First-principles data

Ge2 In1 Pd8 (space group C2/m); r²SCAN; avg. Bader vol. (Pd) 17.0 Å3; avg. Bader vol. (In) 15.5 Å3; avg. Bader vol. (Ge) 12.1 Å3